First-principles data

formula	symmetry	theory	remark	result
brookite (titanium(IV) oxide)	-	GFN1-xTB (tight binding)	-	cell volume (24 atoms) 230.4 Å³; volume per atom 9.600 Å³
TlGe23Si11O68(AsO4)	P1	r2SCAN meta-GGA	-	cell volume 1626 Å³; number of formula units Z 1
LaRuSi	P63/mmc	DFT (PBEsol)	-	cell volume (Z = 2) 125.5 Å³
Ge6Ta2V	C222, orthorhombic	SevenNet-l3i5 (machine-learned potential)	-	cell volume (Z = 2) 286.7 Å³
ZrCoAs	P4/nmm	OFR2	-	cell volume 104.6 Å³; number of atoms in the cell 6; volume per atom 17.44 Å³
strontium zincate	Pnma, orthorhombic	PET-OMat-S+D3(BJ) (machine-learned potential)	-	cell volume (16 atoms) 221.8 Å³
calcium zirconium borate	R-3, rhombohedral	r2SCAN+rVV10	-	cell volume (hexagonal axes) 336.9 Å³; number of formula units Z 3
NaTl3	Pm-3m	DFT (PBEsol)	-	cell volume (Z = 1) 108.2 Å³
GaSbSeTe2	C2/m, monoclinic	HSE06+D3(BJ)	doubtful: it relaxed to a cell whose proportions differ from the given one's by over 8%	cell volume (20 atoms) 554.6 Å³
In5GaP5As	P3m1	r2SCANh	-	cell volume (12 atoms) 300.5 Å³
Ba2O12Pt3Sn	Cm, monoclinic	r2SCAN meta-GGA	-	cell volume (36 atoms) 515.5 Å³
Ag6Au3Ni2Rh	Cmmm, orthorhombic	DFT (PBEsol)	-	cell volume (24 atoms) 370.4 Å³
HfLi2Se5Sr2	C2/m, monoclinic	DFT (PBEsol)	-	cell volume (Z = 2) 472.2 Å³
LaO8SbV2	I-4m2, tetragonal	PBE+U	-	cell volume 356.6 Å³; number of formula units Z 2; volume per atom 14.86 Å³
MoN5Y3	I4/mcm, tetragonal	r2SCAN meta-GGA	-	cell volume (36 atoms) 484.9 Å³
lead zirconate titanate 50/50	P4mm, tetragonal	HSE06 hybrid DFT	-	cell volume 137.6 Å³; number of atoms in the cell 10